titanium diphosphate (space group #7)
functional: at 0 K, r2SCAN+rVV10
maximum clamped Pockels coefficient r^S: 23.54 pm/V
largest n³r at constant strain: 130.6 pm/V
maximum clamped electro-optic figure of merit n³r/ε (ε along the field): 18.44 pm/V

Ag2Ti4O9 (space group #12), neutral oxygen vacancy, under O-rich conditions, 4i site with fractional coordinates 0.48, 0, 0.14
functional: r²SCAN
formation energy of the unrelaxed defect: 5.01 eV
Δμ_tot: 0.0 Bohr magnetons

molybdenum sulfoselenide (space group #164), selenium-on-molybdenum antisite, in the growth limit that most favours this defect
functional: r2SCAN+rVV10 with HSE06 band edges
remark: further charges may be stable
defect formation enthalpy with the Fermi energy at midgap: 3.47 eV

dirubidium pentasulfide (011) (space group #19), terminated by Rb (out of Rb2S2) over a half layer of S, RbS2 (out of Rb2S2) and S, from the bulk band edges
functional: HSE
E_vac − E_CBM: 1.34 eV

Nd0.6Al0.4O1.5/GaN
functional: r2SCAN with hybrid band edges
remark: a learned potential made the glass; 4f levels left out
valence-band edge of GaN above that of Nd0.6Al0.4O1.5: 0.877 eV

Ca2Pt3O8 (space group #12), calculated at 300 K
functional: r²SCAN
median heat-carrier MFP: 84 nm
median heat-carrier speed: 2.6 km/s
median relaxation time of heat-carrying phonons: 26 ps

C9H6O3OsTe (space group #14)
functional: r2SCAN+rVV10
tellurium electric field gradient (Vzz): 46.0 ×10²¹ V/m²
EFG asymmetry parameter η at the Te site: 0.74

In7AlSb8 (space group F-43m), holes
functional: r2SCAN with spin–orbit coupling
remark: The undoped crystal's own electrons and holes change the coefficient by 10 μV/K or more up to 10¹⁸ per cm³ at 300 K, up to 10¹⁹ at 600 K and up to 10¹⁹ at 900 K, and the second set's often at heavier doping and lower temperature too. Those values, of which some even have their sign reversed, hang on the gap, and on giving electrons and holes the same relaxation time. r2SCAN usually makes a gap too narrow. HSE06 gives these bands a gap of 0.38 eV
thermopower S with 1e+18 carriers/cm³ at 600 K: -17 uV/K
thermopower S with 1e+19 carriers/cm³ at 600 K: 275 uV/K
thermopower S with 1e+20 carriers/cm³ at 600 K: 140 uV/K
thermopower S with 1e+21 carriers/cm³ at 600 K: 45 uV/K

BaMgSbF (space group #129)
functional: the Wannier-Mott model (on r2SCAN's masses and permittivity)
remark: by the Wannier-Mott model
calculated binding energy of the exciton associated with the optical gap: 0.08 eV

F-43m GaN(111)B on Pmn21 AgCd2GaS4(110), fit 2
functional: r2SCAN+rVV10 with HSE06 band edges
valence-band edge of GaN above that of AgCd2GaS4: 0.568 eV
conduction-band edge of GaN above that of AgCd2GaS4: 1.35 eV

Pt2S2SeTe (space group #156)
functional: r2SCAN+rVV10
frequency of the lowest Γ-point optical mode (negative values denote imaginary frequencies): 31.83 1/cm

Cu3NbSe4(100) (P-43m) grown on HfO2(001) (P42/nmc)
functional: r2SCAN+rVV10
shortest interatomic distance across the interface: 1.89 Å

Tl3BiF6 (space group #12)
functional: r2SCAN shifted to the HSE06 gap with spin–orbit coupling
energy at which direct absorption first reaches 1 per micrometre: 4.13 eV
calculated absorption threshold measured from the band-gap energy: 0.54 eV
energy at which direct absorption first reaches 10 per micrometre: 4.30 eV
direct contribution to the absorption coefficient at 589 nm: 0.00 per μm
ideal solar cell efficiency for a 0.5 μm thick absorber with direct absorption only: 0.0 %

U2Nb3Ge4 (space group #62)
functional: r²SCAN
electronic density of states at the Fermi level N(EF): 0.62 per eV per atom

Rb2CoVS4 (space group Fddd)
functional: r2SCAN+rVV10
E above hull: 0.0 meV atom⁻¹
cohesive energy Ec: 4.20 eV atom⁻¹
mass density: 3.28 g/cc

I-copper tungsten selenide
functional: r2SCAN+rVV10 shifted to the HSE06 gap
calculated absorption threshold measured from the band-gap energy: 0.24 eV
energy at which direct absorption first reaches 10 per micrometre: 2.49 eV
direct contribution to the absorption coefficient at 589 nm: 0.00 per μm
ideal solar cell efficiency for a 0.5 μm thick absorber with direct absorption only: 16.0 %